Calculated properties

1. Nb₃Ru (space group Fm3̄m), H interstitial: BEEF-vdW M_tot(host cell + one H atom) − M_tot(host cell) 0.00 μ_B